DFT results

Task: estimate the r²SCAN result for orthorhombic lithium metaantimonate in Pnna, no. 52.
Answer: n-type DOS effective mass 0.44 mₑ, conduction-band effective DOS at 300 K 7.3e+18 per cm³, E_CB2 − E_CB1 1.91 eV, effective hole mass 2.6 mₑ, hole density-of-states effective mass 3.4 mₑ and effective density of states at the valence band edge at 300 K 1.6e+20 per cm³